First-principles data

Crystal  Symmetry  Method  Remark  Result
wurtzite ZnO  P63mc  DFT (LDA)  -  cell volume V 45.89 Å³; number of atoms in the cell 4; volume per atom 11.47 Å³
LiBa2SrN  Cmcm  r²SCAN+rVV10  -  unit cell volume 762.0 Å³; number of atoms in the cell 20
Mg4LaIn3  P4/mmm  r²SCAN+SOC  -  unit cell volume 210.3 Å³; number of atoms in the cell 8; volume per atom 26.29 Å³
AuSbSn2O6  Pmm2  DFT-PBE  -  unit cell volume 139.6 Å³; number of formula units Z 1; volume per atom 13.96 Å³
SrCaGe  F-43m  OFR2  -  unit cell volume (Z = 4) 399.0 Å³; volume per atom 33.25 Å³
TiNbSi2  Cmmm  LAK  -  cell volume 124.9 Å³; number of formula units Z 2; volume per atom 15.62 Å³
PuIn2Bi  P4/mmm  DFT (r2SCAN)  -  conventional cell volume (Z = 1) 107.4 Å³; volume per atom 26.86 Å³
SnP  R3m  rVV10  doubtful: it relaxed to a cell whose proportions differ from the given one's by over 8%  volume of the unit cell (hexagonal axes) 331.1 Å³; number of formula units Z 6